Calculations on Lu₄S (R3̄m) with optB88-vdW (remark: doubtful: the cell isn't fully relaxed) yield a unit cell volume (hexagonal axes, 15 atoms) of 382.4 Å³ and a volume per atom of 25.49 Å³.

Calculations on Pd3Cu (P4/mmm) with PET-OMat-S (machine-learned potential) yield a unit cell volume of 57.87 Å³, a number of atoms in the cell of 4 and a volume per atom of 14.47 Å³.

Calculations on Mg2TiO4 (Pbam) with DFT-PBEsol yield a unit cell volume of 142.4 Å³ and a number of formula units Z of 2.

Calculations on HfMoPt₄ (Pmmm) with DFT-PBEsol yield a unit cell volume (Z = 1) of 93.82 Å³.

With PET-OMat-S (machine-learned potential), we obtain for NbWMo₂Si₈ (P4/mmm) a unit cell volume of 166.7 Å³ and a number of formula units Z of 1.

With DFT-PBEsol, we obtain for Sc3Co2Zn (P4/mmm) a unit cell volume (6 atoms) of 94.26 Å³ and a volume per atom of 15.71 Å³.

Calculations on MoNbN₂ (P6̄m2) with DFT-PBE yield a unit cell volume (Z = 1) of 41.71 Å³.

With HISS, we obtain for MgSm2Y (P4mm) a unit cell volume of 154.3 Å³ and a number of formula units Z of 1.